Task: estimate the PBEsol+DMFT result for CdNi₄Sc (space group F4̄3m, cubic).
Answer: electronic heat capacity coefficient 13.962 mJ/(mol K²)

Task: estimate the r²SCAN result for Ca₃Pt₂Si₄ (space group C2/m, monoclinic).
Answer: energy above hull (E_hull) 85 meV/atom, E_coh per atom 4.87 eV/atom, DOS at EF 0.38 per eV per atom, bare Sommerfeld coefficient 8.10 mJ/(mol K²), density ρ 5.68 g/cm³ and formation energy per atom including spin-orbit coupling -0.832 eV/atom

Task: estimate the r2SCAN+rVV10 result for amorphous 61GeO₂·39TiO₂ (remark: a learned potential made the glass).
Answer: vibrational contribution to the entropy at 300 K 2.24 k_B per atom and vibrational zero-point energy 77.9 meV/atom

Task: estimate the r²SCAN result for O₆Sr₂TaZr (space group C2/m, monoclinic).
Answer: energy above hull (E_hull) 47 meV/atom, E_coh per atom 6.77 eV/atom, DOS at EF 0.22 per eV per atom, bare Sommerfeld coefficient 5.2 mJ/(mol K²), density ρ 6.68 g/cm³ and formation energy per atom including spin-orbit coupling -3.346 eV/atom

Task: estimate the r²SCAN result for Au₂GaIn₂ (space group P2₁/m, monoclinic).
Answer: energy above hull (E_hull) 79 meV/atom, E_coh per atom 3.10 eV/atom, DOS at EF 0.36 per eV per atom, bare Sommerfeld coefficient 4.25 mJ/(mol K²), density ρ 10.07 g/cm³ and formation energy per atom including spin-orbit coupling -0.219 eV/atom

Task: estimate the r²SCAN result for Al₇Cu₂Sr₃ (space group R3̄m, rhombohedral).
Answer: energy above hull (E_hull) 26 meV/atom, E_coh per atom 3.49 eV/atom, DOS at EF 0.39 per eV per atom, bare Sommerfeld coefficient 11.0 mJ/(mol K²) and density ρ 3.86 g/cm³

Task: estimate the PBEsol+DMFT result for the (010) facet of C₂NTi₃ (space group Immm, orthorhombic) (4.3 Å thick film).
Answer: electronic heat capacity coefficient 4.764 mJ/(mol K²)

Task: estimate the r²SCAN result for Ag₅Ca₆Ge (space group Cmmm, orthorhombic).
Answer: energy above hull (E_hull) 42 meV/atom, E_coh per atom 2.92 eV/atom, DOS at EF 0.53 per eV per atom, bare Sommerfeld coefficient 15.0 mJ/(mol K²) and density ρ 4.77 g/cm³

Task: estimate the r2SCAN+rVV10 result for CaIn₂Sb₂ (space group R3̄m, rhombohedral).
Answer: energy above hull (E_hull) 0.0 meV/atom, E_coh per atom 3.19 eV/atom, DOS at EF 0.04 per eV per atom, bare Sommerfeld coefficient 0.45 mJ/(mol K²), density ρ 5.37 g/cm³ and formation energy per atom including spin-orbit coupling -0.569 eV/atom

Q: What does r²SCAN give for PaPt₅ (space group F4̄3m, cubic)?
A: The energy above hull (E_hull) is 0.0 meV/atom, the E_coh per atom is 6.61 eV/atom, the DOS at EF is 0.38 per eV per atom, the bare Sommerfeld coefficient is 5.34 mJ/(mol K²), the density ρ is 19.23 g/cm³ and the formation energy per atom including spin-orbit coupling is -0.799 eV/atom.

Q: What does r²SCAN give for Pd₃PtSn₄Sr₂ (space group P4̄m2, tetragonal)?
A: The energy above hull (E_hull) is 11 meV/atom, the E_coh per atom is 4.23 eV/atom, the DOS at EF is 0.44 per eV per atom, the bare Sommerfeld coefficient is 10.4 mJ/(mol K²), the density ρ is 8.32 g/cm³ and the formation energy per atom including spin-orbit coupling is -0.757 eV/atom.

Task: estimate the r2SCAN+rVV10 result for Ag₃AuTe₂ (space group Ibam, orthorhombic).
Answer: energy above hull (E_hull) 85 meV/atom, E_coh per atom 3.05 eV/atom, DOS at EF 0.10 per eV per atom, bare Sommerfeld coefficient 1.38 mJ/(mol K²), density ρ 8.77 g/cm³ and formation energy per atom including spin-orbit coupling 0.015 eV/atom
In experiments on Ag3AuTe2 (petzite, I4132), the density is 9.13 g/cm³.

Task: estimate the r²SCAN result for GeRh₆Ti₅ (space group P2/m, monoclinic).
Answer: energy above hull (E_hull) 23 meV/atom, E_coh per atom 5.81 eV/atom, DOS at EF 0.35 per eV per atom, bare Sommerfeld coefficient 9.8 mJ/(mol K²) and density ρ 8.86 g/cm³

Q: What does r²SCAN give for Ba₈Ge₂Sn (space group C2/m, monoclinic)?
A: The energy above hull (E_hull) is 87 meV/atom, the E_coh per atom is 2.95 eV/atom, the DOS at EF is 0.38 per eV per atom, the bare Sommerfeld coefficient is 9.9 mJ/(mol K²), the density ρ is 4.65 g/cm³ and the formation energy per atom including spin-orbit coupling is -0.472 eV/atom.

Task: estimate the r²SCAN result for hexagonal zirconium monoxide (ZrO) (space group P6̄2m, hexagonal).
Answer: heat capacity Cv at 50 K 3.4 J/(mol K), heat capacity Cv at 100 K 14.4 J/(mol K), heat capacity Cv at 200 K 31.6 J/(mol K), heat capacity Cv at 298 K 39.8 J/(mol K), heat capacity Cv at 600 K 47.0 J/(mol K) and heat capacity Cv at 1000 K 48.8 J/(mol K)

Task: estimate the GGA-PBEsol result for BaAs (space group P-6m2).
Answer: entropy (298.15 K) 90.88 J/(mol K)